formula, space group, case, functional, result
Na2Po, "Fm-3m, No. 225", -, r²SCAN+rVV10, formation energy -0.94 eV/atom
EuHg, "Pm-3m, No. 221", initial structure: CsCl type, r2SCAN, magnetic moment per atom 3.57 Bohr magnetons per atom
Ba2CuSn3, "Fmmm, No. 69", -, r2SCAN, "resistivity × MFP, worst axis 195 ×10⁻¹⁶ Ω m²"
MgSb2Se4, "C2/m, No. 12", p-type carriers, HSE06 with spin–orbit coupling, peak relaxation-time-normalized power factor at 300 K 6.0 ×10¹⁰ W/(m K² s); peak relaxation-time-normalized power factor at 600 K 18 ×10¹⁰ W/(m K² s); peak relaxation-time-normalized power factor at 900 K 33 ×10¹⁰ W/(m K² s)